First-principles data

compound, space group, method, result
Si7C, Pmm2, WC, unit-cell volume (Z = 1) 137.5 Å³
SmRh₂, "Fd3̄m, #227", LAK, cell volume (Z = 8) 455.5 Å³
3R-cuprous chromite, -, PBE+U, conventional cell volume (hexagonal axes) 136.4 Å³; number of formula units Z 3
SnZnTe₂, "Pmn2₁, #31", rev-vdW-DF2, volume of the unit cell (Z = 2) 262.9 Å³
AgIr3, Pm-3m, TPSS, volume of the unit cell 59.67 Å³; number of atoms in the cell 4; volume per atom 14.92 Å³
CoSi64, P-43m, DFT-r2SCAN, unit cell volume 1290 Å³; number of formula units Z 1
HfZrN2, P-6m2, DFT-r2SCAN, cell volume (4 atoms) 47.15 Å³
Ag₂AuAl, "P4/mmm, #123", DFT-r2SCAN, unit-cell volume 67.14 Å³; number of formula units Z 1
VMo₂N₃, "R32, #155", DFT-PBEsol, "unit cell volume (hexagonal axes, 18 atoms) 169.2 Å³; volume per atom 9.400 Å³"
Ga3AlP4, I-42m, r2SCAN+rVV10, cell volume V 322.9 Å³; number of formula units Z 2
La2Ag2SiSn, P3m1, PET-OMAD-S (machine-learned potential), cell volume V (6 atoms) 142.9 Å³
K₂PdClBr₃, "Amm2, #38", SevenNet-0 (machine-learned potential), unit cell volume (Z = 2) 484.9 Å³
Ta₅Te₂, "I4/mmm, #139", r2SCAN+rVV10, cell volume V (Z = 2) 296.0 Å³; volume per atom 21.14 Å³
spinel cadmium chromite, -, DFT-r2SCAN, conventional cell volume 638.4 Å³; number of atoms in the cell 56
TaTiW₂, "Pmmm, #47", WC, unit cell volume (Z = 1) 64.61 Å³
Os12Ir5B17, P-6m2, DFT-r2SCAN, volume of the conventional unit cell (34 atoms) 353.9 Å³